{"formula": "Mg3CdSe4", "sg": "P-43m", "xc": "AMSET without the carriers' screening of phonons (r2SCAN's bands fitted to HSE06's, with spin-orbit coupling)", "AMSET-predicted Seebeck coefficient α at 900 K for 10¹⁹ cm⁻³ electron doping [μV/K]": -236, "inverse electron lifetime due to polar phonons in the impurity-free crystal at 900 K [per ps]": 191.4, "AMSET n-type PF_best/PF_worst at 900 K and the optimal doping for the best axis": 1.0}
{"formula": "ZrS₂ (zirconium sulfide)", "sg": "P3̄m1", "xc": "AMSET without the carriers' screening of phonons (r2SCAN's bands fitted to HSE06's, with spin-orbit coupling)", "AMSET-predicted Seebeck coefficient α at 900 K for 10¹⁹ cm⁻³ electron doping [μV/K]": -542, "μe (AMSET, 900 K, second-best axis) [cm² V⁻¹ s⁻¹]": 8, "inverse electron lifetime due to polar phonons in the impurity-free crystal at 900 K [per ps]": 398.5}
{"formula": "Ag3Sn4SiP6", "sg": "I-42m", "case": "temperature: 900, bands: hse06, carriers: electrons, doping: 19", "xc": "AMSET without the carriers' screening of phonons (r2SCAN's bands fitted to HSE06's, with spin-orbit coupling)", "AMSET-predicted Seebeck coefficient α at 900 K for 10¹⁹ cm⁻³ electron doping [μV/K]": -339, "AMSET-calculated power factor (PF) at 900 K, maximised over electron concentration [μW/(cm K²)]": 24.9, "AMSET power factor at 900 K and optimal electron doping along the most favourable axis [μW/(cm K²)]": 29.1, "AMSET n-type PF_best/PF_worst at 900 K and the optimal doping for the best axis": 1.8, "ZT at optimal n-type doping (T = 900 K, assumed κL)": 1.25}